r²SCAN run on SrMgPt (P4/nmm) finished: interband ε2 (0.5 eV) = 34, interband ε2 (0.75 eV) = 28, interband ε2 (1 eV) = 26, interband ε2 (1.25 eV) = 32, interband ε2 (1.5 eV) = 32, interband ε2 (2 eV) = 12